Computed values

Crystal	Symmetry	Method	TCR at 300 K [% per K]	Electrical resistivity at 77 K [micro-ohm cm]	Electrical resistivity ρ at 300 K of a 8 nm wire oriented along the most favourable of the three axes [micro-ohm cm]	Electronic mean free path λ at T = 300 K weighted by contribution to the current [nm]	Drude scattering time τ at 300 K [fs]	Wiedemann–Franz estimate of κe at T = 300 K [W m⁻¹ K⁻¹]
orthorhombic CoSmC2	Amm2	r²SCAN	0.44	5.5	83	5.6	19	12
rhombohedral ZrHf2N2	R-3m	PBEsol+SOC	0.42	5.2	47	5.4	13	17
La3NiPd2Sn3	P-62m	PBEsol+SOC	0.35	8.6	35	13	29	17
PrRhGe3	I4mm	r²SCAN	0.36	4.6	48	7.7	11	27
D022 Pd3Nb	-	r²SCAN	0.36	2.0	23	12	18	56
rhombohedral GaNi2Ba	R-3m	r²SCAN	0.35	4.5	28	8.1	15	31